First-principles data

| formula | symmetry | functional | remark | result |
|---|---|---|---|---|
| SnHg₄S₄Te | No. 160 | DFT-r2SCAN | - | volume of the conventional unit cell (hexagonal axes, Z = 3) 689.8 Å³ |
| C12H12I4CuN2 | P-1 | HSE06+D3(BJ) | - | volume of the conventional unit cell (31 atoms) 411.7 Å³ |
| Cu₃CoSc₄ | No. 25 | DFT-r2SCAN | - | volume of the unit cell 137.1 Å³; number of atoms in the cell 8 |
| WTi3Si2Ge2 | Pm | DFT-r2SCAN | - | cell volume V 122.8 Å³; number of formula units Z 1; volume per atom 15.36 Å³ |
| Sn₃GeO₈ | No. 121 | DFT-PBEsol | - | volume of the unit cell 261.2 Å³; number of formula units Z 2 |
| Al₄Ir₅Nb | No. 123 | DFT-PBEsol | - | cell volume V 137.9 Å³; number of formula units Z 1 |
| LaSbSe | No. 129 | DFT-r2SCAN | - | volume of the unit cell 169.7 Å³; number of formula units Z 2 |
| CdP4 | P21/c | OFR2 | - | unit-cell volume (Z = 2) 203.3 Å³ |
| Al₂TaHf | No. 123 | DFT-PBEsol | - | volume of the conventional unit cell 68.99 Å³; number of atoms in the cell 4; volume per atom 17.25 Å³ |
| Zn₃CdGeO₆ | No. 160 | DFT (LDA) | - | unit-cell volume (hexagonal axes) 381.3 Å³; number of atoms in the cell 33; volume per atom 11.56 Å³ |
| Dy3AgGeS7 | P63 | DFT-r2SCAN | - | cell volume V 498.0 Å³; number of atoms in the cell 24; volume per atom 20.75 Å³ |
| V₂HgRb₂O₇ | No. 166 | DFT-r2SCAN | - | volume of the unit cell (hexagonal axes) 708.5 Å³; number of atoms in the cell 36; volume per atom 19.68 Å³ |
| Al₂GaNAs₂ | No. 44 | DFT-PBE | - | cell volume 224.7 Å³; number of formula units Z 2; volume per atom 18.72 Å³ |
| In₃Ag₂Au₃Pd₄ | No. 164 | PET-OMat-S (machine-learned potential) | - | unit-cell volume 213.2 Å³; number of formula units Z 1 |
| IrScO₄ | No. 14 | DFT-r2SCAN | - | cell volume V 268.1 Å³; number of formula units Z 4 |
| Cu2MnZrSe4 | Fmm2 | DFT-r2SCAN | - | cell volume V 756.2 Å³; number of atoms in the cell 32 |
| PbCa₂Ge₂ | No. 127 | DFT-r2SCAN | - | unit-cell volume 255.3 Å³; number of formula units Z 2 |
| CuCdMg | No. 129 | DFT-r2SCAN | - | volume of the unit cell 104.1 Å³; number of atoms in the cell 6; volume per atom 17.35 Å³ |
| RuIr5 | Cmmm | MACE-MPA-0 (machine-learned potential) | - | cell volume (12 atoms) 171.6 Å³ |
| TiZr₂S₃H₃I₃ | No. 8 | optPBE-vdW | - | cell volume (24 atoms) 473.0 Å³ |
| NiBaC₂ | No. 129 | DFT-r2SCAN | - | cell volume V (8 atoms) 168.0 Å³ |
| Nb2MnRu3 | P4/mmm | PET-OMat-S (machine-learned potential) | not the ground state | volume of the unit cell (6 atoms) 92.71 Å³ |
| PdNiO₃ | No. 14 | DFT-r2SCAN | - | volume of the unit cell 196.2 Å³; number of formula units Z 4 |
| MgCd4SeTe4 | Imm2 | DFT-PBEsol | - | cell volume 654.6 Å³; number of formula units Z 2; volume per atom 32.73 Å³ |